Calculated properties

compound	symmetry	method	remark	result	experiment
Cu3InAlBi3	P-1	r2SCAN+rVV10	-	density 8.36 g/cm³; energy above competing phases 47 meV/atom; cohesive energy 3.37 eV/atom; states at Fermi level 0.19 per eV per atom	-
amorphous silicon titanium oxynitride (Ti/(Si+Ti) = 0.09, N/(N+O) = 0.18)	-	a learned potential	-	density 2.440 g/cm³; number density 71.122 atoms/nm³; mean coordination of the cations 4.036	-
CaMg3Te4	R-3m	r2SCAN+rVV10	-	density 4.71 g/cm³; energy above competing phases 37 meV/atom; cohesive energy 3.41 eV/atom	-
amorphous Ge0.5Te0.23Se0.27	-	r2SCAN+rVV10	a learned potential made the glass	density 5.18 g/cm³	-
amorphous Al50Si50 oxynitride with 20% N	-	a learned potential	-	density 2.701 g/cm³; number density 80.506 atoms/nm³; mean coordination of the cations 4.146	-
NiAl3SiN5	P-42m	r2SCAN	-	density 3.94 g/cm³; energy above competing phases 50 meV/atom; cohesive energy 5.63 eV/atom	-
V2S5	P1	r2SCAN	-	density 2.93 g/cm³; energy above competing phases 55 meV/atom; cohesive energy 4.30 eV/atom	V2S5 (phase not stated): density = 3 g/cm³ (specific gravity)
YFeAl	Imma	r2SCAN	-	density 5.09 g/cm³; energy above competing phases 50 meV/atom; cohesive energy 4.40 eV/atom; states at Fermi level 0.55 per eV per atom	-